SrNi2V2O8 [R-3] by r²SCAN+U => average Bader charge of Sr 1.70 e, average Bader charge of Ni 1.39 e, average Bader charge of V 2.24 e, average Bader charge of O -1.12 e
ZrNiPdSn [F-43m] by r2SCAN => per-atom electron population of the occupied Zr(4d) states 3.1, occupied Zr 4d band centre relative to E_F -2.82 eV, per-atom electron population of the occupied Ni(3d) states 8.9, occupied Ni 3d band centre relative to E_F -1.75 eV, per-atom electron population of the occupied Pd(4d) states 9.3, occupied Pd 4d band centre relative to E_F -3.88 eV
Ca2LaZn2Ga2 [R-3m] by OFR2 (remark: doubtful: it includes the strain energy of another functional's geometry) => E_form -0.45 eV/atom
AgCO3(100) [Cmcm] by r2SCAN => specific surface energy 0.11 J m-2
Rh3B2 [Fdd2] by r2SCAN => ε_1 at 633 nm -3.2, imaginary dielectric function ε_2(633 nm) 17
Rb3RhH6 [Fm-3m] by HSE06 => electron effective mass 0.53 mₑ
ZrTiAs2Te2 [Imm2] by PBEsol => volume 20.8 Å³ per atom
Fe2P-type Mn2P [P-62m] by r2SCAN => one-dimensional r.m.s. amplitude of vibration of manganese atoms at 0 K 0.041 Å, one-dimensional r.m.s. amplitude of vibration of phosphorus atoms at 0 K 0.045 Å